Simulation summary

Within PBEsol, Na2Li2RhO4 (C2/m) is found to have a mean distance from the Na site to its 8 nearest neighbours of 2.558 Å.